Simulation summary

Within r2SCAN+rVV10, Zn3InBi3 in P3 is found to have a conventional cell volume of 2064 Å³ and a number of formula units Z of 11. BaMgS2 in Cmcm was studied in r2SCAN, where its conventional cell volume (Z = 4) equals 422.0 Å³. SmPtGe in Pmmn was studied in r2SCAN, where its conventional cell volume equals 483.4 Å³ and its number of atoms in the cell equals 24. HfNb3AuIn in P1 was studied in HSE06, where its conventional cell volume equals 226.0 Å³ and its number of atoms in the cell equals 12. Within WC, Cs5RbI6 in P2/m is found to have a conventional cell volume of 534.4 Å³ and a number of formula units Z of 1. CoIrAg in I4mm was studied in r2SCAN, where its conventional cell volume (Z = 2) equals 86.32 Å³ and its volume per atom equals 14.39 Å³. TiNbO4 in I-4m2 was studied in MACE-MPA-0 (machine-learned potential), where its conventional cell volume (Z = 2) equals 150.1 Å³. Ba3PbS4 in P4/mmm was studied in BEEF-vdW, where its conventional cell volume (Z = 1) equals 258.0 Å³. Within r2SCAN+U, Ni3(PO4)2 in P21/c is found to have a conventional cell volume (Z = 4) of 566.3 Å³. Within r2SCAN, In2Al2PSbAs2 in Pm is found to have a conventional cell volume (8 atoms) of 210.8 Å³ and a volume per atom of 26.35 Å³. VAuGa2 in P4/mmm was studied in LDA, where its conventional cell volume (Z = 1) equals 58.28 Å³. VNi6 in R-3m was studied in r2SCAN, where its conventional cell volume (hexagonal axes) equals 225.5 Å³ and its number of atoms in the cell equals 21.